AsLaNi (P6<sub>3</sub>/mmc) | r²SCAN | 5d-projected electron count per La site in the occupied bands: 2.1 | 4f-projected electron count per La site in the occupied bands: 0.2 | La 4f-band center vs. E<sub>F</sub> (occupied states): -1.85 eV | 3d-projected electron count per Ni site in the occupied bands: 8.9 | Ni 3d-band center vs. E<sub>F</sub> (occupied states): -1.72 eV | 4s-projected electron count per As site in the occupied bands: 1.5
Mg2C3 (Pnnm) | HSE06 | volume per atom: 12.5 A^3/atom
AsCa<sub>2</sub>P (R3m) | r2SCAN+rVV10 | energy separation between the two highest valence bands: 0.00 eV
SnP2S6 (R3), (0001) surface, ending in 3 S over P | r2SCAN+rVV10 | mean surface energy γ: 0.14 J m-2 | cleavage energy E<sub>cl</sub>: 17.0 meV/Å^2 | mean surface stress (f<sub>xx</sub> + f<sub>yy</sub>)/2 (tension positive): -0.1 N/m
Na2AgTl3S6 (C2/m), +2.25% biaxial strain in the (001) plane | r²SCAN | energy difference ΔE with respect to the unstrained lattice: 6.768 meV per atom | mean in-plane stress σ<sub>∥</sub> (positive = tensile): 2.145 GPa
CdGaSSb (Pmn2<sub>1</sub>) | HSE06 | calculated direct gap E<sub>g</sub>^dir: 0.96 eV
Hg3CdSe4 (I-42m) | r2SCAN+rVV10 | Pugh ratio (K/G): 4.00 | compressional wave velocity: 3.03 km/s | S-wave velocity V<sub>S</sub>: 1.31 km/s | average sound speed v<sub>avg</sub>: 1.48 km/s | T<sub>Debye</sub>: 144 K | minimum lattice thermal conductivity: 0.33 W/m-K
BaCeS<sub>3</sub> (Pnma) | r2SCAN+rVV10 | shortest Ce–S distance: 2.69 Å | shortest Ba–S distance: 3.15 Å
h-BN (P63/mmc), Ge on B's site | r2SCAN+rVV10 with HSE06 band edges (remark: The perfect crystal gains by a distortion that a defect or a carrier set off in another calculation, so it is probably unstable at 0 K, and these numbers are for the undistorted form) | number of singly occupied orbitals in the +1 charge state: 0.00 | number of singly occupied orbitals in the 0 charge state: 1 | number of singly occupied orbitals in the -1 charge state: 0.00
AuIn<sub>2</sub>La<sub>5</sub> (Pbam) | r²SCAN | average atomic basin volume of lanthanum from Bader analysis: 27.9 Å³ | average atomic basin volume of gold from Bader analysis: 36.1 Å³ | average atomic basin volume of indium from Bader analysis: 40.6 Å³
Al<sub>2</sub>S<sub>2</sub>Se<sub>2</sub>Sr (Cccm), at 300 kelvin | r2SCAN+rVV10 | median heat-carrier speed in the least thermally conductive direction: 1.8 km/s | median lifetime of phonons carrying heat along the worst-conducting direction: 13 ps
CoMnNi<sub>14</sub> (Amm2) | r²SCAN | magnetization M: 0.98 μ_B/atom
BiGaO<sub>6</sub>S (P312) | PBEsol (remark: doubtful: two programs disagree under PBEsol) | static dielectric constant κ: 34.7
GaInO<sub>4</sub>Zn (P2/m), H in an interstitial position next to Sn substituting for Ga, ordered alloy structure | PBE0 | charge-state transition level (+2/0) referenced to the VBM: 3.23 eV
KLaMnTe<sub>3</sub> (Cmcm) | r2SCAN+rVV10 | 3p-projected electron count per K site in the occupied bands: 6.0 | potassium 3p band centre (filled states only, valence band top at zero): -13.64 eV | 5d-projected electron count per La site in the occupied bands: 1.9 | 4f-projected electron count per La site in the occupied bands: 0.2 | lanthanum 4f band centre (filled states only, valence band top at zero): -0.83 eV | 3d-projected electron count per Mn site in the occupied bands: 5.4
GeRu<sub>2</sub>V (P4/mmm), Mössbauer hyperfine parameters of 99Ru | r²SCAN | Ru isomer shift relative to Ru metal: -0.38 mm/s | quadrupolar coupling constant at the Ru nucleus: -0.14 mm/s | EFG tensor eigenvalue V<sub>zz</sub> for Ru: -1.79 ×10²¹ V/m² | quadrupole asymmetry parameter for ruthenium: 0.69